Calculated properties

[r2SCAN meta-GGA] orthorhombic VW₃Mo₄ (Pmmm): partial DOS of V 3d states at E_F per eV and V atom = 0.48, partial DOS of W 5d states at E_F per eV and W atom = 0.28, partial DOS of Mo 4d states at E_F per eV and Mo atom = 0.45